First-principles data

compound & space group & system & functional & remark & result \\
\hline
HfS5 & Cmcm & - & DFT (LDA) & doubtful: it includes the strain energy of another functional's geometry & formation energy -0.87 eV/atom \\
BiCuSr & R3m & - & PET-OMat-S (machine-learned potential) & without LO-TO splitting & highest zone-center phonon frequency 150 cm-1 \\
Ir2WNb & P4/mmm & - & DFT-r2SCAN & - & field gradient Vzz (Nb) 1.05 ×10²¹ V/m²; field gradient's asymmetry (Nb) 0.00; quadrupole coupling size (Nb) 8.14 MHz; highest NQR line (Nb) 1.36 MHz; field gradient's asymmetry (W) 0.00 \\
Au3F8 & P21/c & (010) surface, ending in F over Au, from the bulk band edges & r²SCAN+rVV10 & - & surface electron affinity 7.25 eV \\